First-principles data

Formula & Symmetry & Functional & Remark & Total spin moment per formula unit [μB] \\
\hline
Ag$_{8}$Ge$_{4}$S$_{7}$Se$_{4}$Te & P1, no. 1 & r2SCANh & - & 0.00 \\
Al$_{2}$P$_{2}$Sr & P6$_{3}$/mmc, no. 194 & HSE & - & 0.00 \\
Cr$_{7}$MnO$_{48}$Sb$_{8}$Sr$_{16}$ & I4/m, no. 87 & HSE & - & 1.00 \\
CsCl-type IrZr & - & PBE+D3 & - & 0.00 \\
HfMoSi & Pnma, no. 62 & r²SCAN & - & 0.00 \\
Hg$_{3}$S$_{2}$Se & Cc, no. 9 & HSE06+D3 & - & 0.00 \\
CdCl2-type cobalt dichloride & - & vdW-DF-cx & other calculations of this phase find no net moment & 3.0 \\
BaCoO$_{6}$Pu & P$\bar{3}$1c, no. 163 & r2SCAN+U & - & 1.00 \\
CaFe$_{2}$S$_{4}$ & I4/m, no. 87 & PBEsol+SOC & - & 0.00 \\
niobium oxide trifluoride (NbOF$_{3}$) & Imm2, no. 44 & r2SCAN+rVV10 & - & 0.00 \\
Ca$_{2}$Co$_{2}$MgSi$_{2}$ & I4/mmm, no. 139 & r2SCAN+rVV10 & - & 0.00 \\
GeScTb & I4/mmm, no. 139 & r²SCAN & 4f moments left out & 0.9 \\